First-principles data

cubic potassium hexafluorochromate(IV) was studied in r2SCAN+U fit to orders, where its spin-wave bandwidth from exchange constants fitted to magnetic orderings equals 1 meV, its paramagnetic Curie temperature θp by total-energy mapping of magnetic orders equals 1 K and its spin wave stiffness coefficient from exchange constants fitted to spin configurations equals 2 meV Å².
ThPaAl4 (space group F-43m) was studied in r²SCAN, where its volume per atom equals 20.5 Å³ per atom.